Calculated properties

Ba-Pt-Ag compound Ba₆PtAg₂ (space group P2₁/c, No. 14)
functional: DFT (r2SCAN)
DOS at EF with SOC: 0.77 per eV per atom

Au₄SnSb₃ (gold tin antimonide) (space group Pm-3m, No. 221), (110) surface, outermost layer a half-occupied layer of Au₂Sb₂, subsurface Au₂SnSb
functional: DFT (r2SCAN)
direction-averaged surface stress (tensile positive): 1.1 N/m

CsTeSe3 (space group P21/c)
functional: r2SCAN+rVV10
V/N: 34 Å^3/atom

Ca-Ag-Sn compound Ca₃AgSn₃ (space group C2/m, No. 12)
functional: DFT (r2SCAN)
closest Ag–Sn contact distance: 2.77 angstrom
first-neighbor distance r(Sn–Sn): 2.86 angstrom
closest Ca–Sn contact distance: 3.24 angstrom
closest Ca–Ag contact distance: 3.29 angstrom